Formula & Symmetry & Theory & Result \\
\hline
MgAg3Al2 & P4/mmm, tetragonal & r2SCAN & colour CIELAB (L*) 87; colour CIELAB (a*) 2; colour CIELAB (b*) -3; colour CIELAB (C*) 4 \\
Cu7S4 & Pnma & r2SCAN & shear modulus 18 GPa; Young's modulus 50 GPa \\
Pb(PF6)Br & P1 & r2SCAN & field gradient Vzz (Pb) 22.2 ×10²¹ V/m²; field gradient's asymmetry (Pb) 0.96; field gradient Vzz (P) 2.96 ×10²¹ V/m²; field gradient's asymmetry (P) 0.50; field gradient Vzz (Br) -23.1 ×10²¹ V/m²; field gradient's asymmetry (Br) 0.29 \\
Ba5SiBi2 & Pnma, orthorhombic & r2SCAN+rVV10 & nearest neighbours (Ba–Si) 3.23 Å; nearest neighbours (Ba–Bi) 3.60 Å \\